Within r²SCAN, Ca5Ni9Sn2B2 [No. 187] is found to have a volume of the unit cell (Z = 1) of 276.7 Å³ and a volume per atom of 15.37 Å³.

PbSi7C2 [No. 44] was studied in PET-OMat-S (machine-learned potential), where its volume of the unit cell (Z = 2) equals 325.3 Å³.

Within PBEsol, Sc2In2BN5 [R3m] is found to have a volume of the unit cell (hexagonal axes, 30 atoms) of 317.5 Å³.

MgLa2Y [No. 99] was studied in OFR2, where its volume of the unit cell (4 atoms) equals 126.4 Å³ and its volume per atom equals 31.61 Å³.

orthorhombic LiBH4 was studied in RPBE (remark: it relaxed far from the starting structure), where its volume of the unit cell (Z = 4) equals 235.4 Å³.

RbCu(OH)4 [No. 12] was studied in r²SCAN+rVV10, where its volume of the unit cell equals 215.2 Å³ and its number of formula units Z equals 2.

Within r²SCAN+rVV10, Be6NiZn [No. 166] is found to have a volume of the unit cell (hexagonal axes, 24 atoms) of 211.9 Å³ and a volume per atom of 8.829 Å³.

Li2BeSnSe4 [I-4] was studied in PET-MAD-S 1.6 (machine-learned potential), where its volume of the unit cell equals 371.4 Å³ and its number of formula units Z equals 2.

BiSbS3 [No. 12] was studied in LDA, where its volume of the unit cell equals 464.5 Å³ and its number of formula units Z equals 4.

Within HSE06, MgFeGa [No. 107] (remark: not the ground state; doubtful) is found to have a volume of the unit cell (Z = 2) of 100.2 Å³.

Within rVV10, SrGe2Br6 [No. 12] is found to have a volume of the unit cell (18 atoms) of 580.4 Å³.

NbMoSe [No. 129] was studied in r²SCAN+D4, where its volume of the unit cell (Z = 2) equals 111.4 Å³.

AuInSSe [No. 24] was studied in HSE06 (remark: doubtful: this method may have relaxed the cell to another structure than the given one), where its volume of the unit cell (16 atoms) equals 415.8 Å³ and its volume per atom equals 25.99 Å³.

AgAuSn [No. 139] was studied in PET-OMat-S (machine-learned potential), where its volume of the unit cell (12 atoms) equals 252.0 Å³.

Within GFN1-xTB (tight binding), GeSi3C4 [No. 156] is found to have a volume of the unit cell (8 atoms) of 92.28 Å³.

Within r²SCAN, MgCN2 [R-3m] is found to have a volume of the unit cell (hexagonal axes) of 129.7 Å³ and a number of formula units Z of 3.